Calculated properties

| Compound | Symmetry | Method | Result |
|---|---|---|---|
| monoclinic K$_{2}$HfO$_{4}$ | C2/c | r2SCAN | unit-cell volume (28 atoms) 460.9 Å³ |
| antiperovskite InLa$_{3}$O | Pm$\bar{3}$m | r2SCAN | unit-cell volume (5 atoms) 132.1 Å³ |
| rhombohedral Zr$_{4}$CuZnGa$_{2}$ intermetallic | R$\bar{3}$m | PET-OMat-S (machine-learned potential) | cell volume V (hexagonal axes, 24 atoms) 444.2 Å³; volume per atom 18.51 Å³ |
| vulcanite copper monotelluride | - | BEEF-vdW | unit cell volume 98.40 Å³; number of formula units Z 2; volume per atom 24.60 Å³ |
| hexagonal Ca$_{3}$STe$_{2}$ | P6$_{3}$/mmc | PBEsol | unit cell volume (12 atoms) 339.0 Å³ |
| orthorhombic strontium chromium oxide (SrCrO$_{2}$) | Amm2 | r2SCAN+U | unit cell volume (Z = 10) 561.2 Å³ |
| tetragonal SrAu$_{2}$Ga$_{2}$ intermetallic | P4/nmm | HSE06 | unit-cell volume 216.6 Å³; number of atoms in the cell 10; volume per atom 21.66 Å³ |
| orthorhombic La$_{3}$Pd$_{4}$Cd$_{4}$ intermetallic | Immm | r2SCAN | volume of the conventional unit cell (22 atoms) 508.4 Å³ |
| C5H7Br2ClN2O | P21/c | r2SCAN+rVV10 | cell volume V 901.4 Å³; number of atoms in the cell 72 |
| tetragonal niobium gallium germanide (Nb$_{4}$GaGe) | P4/mcc | r2SCAN | volume of the conventional unit cell (12 atoms) 204.4 Å³ |
| PbGeI4 | C2/m | WC | conventional cell volume (12 atoms) 438.9 Å³ |
| tetragonal rubidium lithium manganese iodide (RbLiMnI$_{4}$) | I$\bar{4}$ | r2SCAN+U+rVV10 | unit cell volume 574.3 Å³; number of atoms in the cell 14 |
| TaHfC2 | P-3m1 | PBEsol | unit-cell volume 48.75 Å³; number of formula units Z 1 |
| orthorhombic Ti$_{3}$Rh$_{5}$ intermetallic | Pbam | r2SCAN | conventional cell volume 229.6 Å³; number of atoms in the cell 16; volume per atom 14.35 Å³ |
| rhombohedral tin cadmium fluoride (SnCdF$_{4}$) | R$\bar{3}$m | SevenNet-0 (machine-learned potential) | unit cell volume (hexagonal axes, Z = 3) 273.5 Å³ |
| hexagonal MnAu$_{3}$ intermetallic | P6$_{3}$/mmc | r2SCAN | cell volume (8 atoms) 136.3 Å³ |
| SrHgAl | Imm2 | r2SCAN | cell volume V (Z = 4) 314.8 Å³ |
| orthorhombic sodium aluminum fluoride (NaAl$_{2}$F$_{7}$) | Imma | r2SCAN | unit-cell volume (Z = 4) 480.4 Å³ |
| rhombohedral Au$_{5}$Pd intermetallic | R32 | MACE-MPA-0 (machine-learned potential) | cell volume (hexagonal axes, 18 atoms) 316.9 Å³ |
| rhombohedral AlZr$_{5}$SiC$_{3}$ | R3m | SevenNet-l3i5 (machine-learned potential) | unit cell volume (hexagonal axes, Z = 3) 486.3 Å³ |
| monoclinic Al$_{2}$Ga$_{3}$As$_{4}$Sb | Cm | PET-MAD-S 1.6 (machine-learned potential) | unit cell volume (20 atoms) 480.4 Å³ |
| hexagonal Ba$_{5}$Ga$_{5}$Bi intermetallic | P$\bar{6}$m2 | r2SCAN | unit cell volume 345.7 Å³; number of formula units Z 1 |
| tetragonal Ta$_{2}$ZnTiLa$_{2}$O$_{2}$ | P$\bar{4}$m2 | PBEsol | conventional cell volume 163.5 Å³; number of atoms in the cell 8 |
| Ta3Co2B5 | C2/m | PBE | unit-cell volume 398.8 Å³; number of formula units Z 4 |